Within r²SCAN+U, HfMoO₄ (space group C2/m, monoclinic) is found to have a phonon contribution to the entropy (T = 50 K) of 6.6 J/(mol K), a phonon contribution to the entropy (T = 100 K) of 26.4 J/(mol K), a phonon contribution to the entropy (T = 200 K) of 72.6 J/(mol K), a phonon contribution to the entropy (T = 298 K) of 112.8 J/(mol K), a phonon contribution to the entropy (T = 600 K) of 202.8 J/(mol K) and a phonon contribution to the entropy (T = 1000 K) of 275.4 J/(mol K).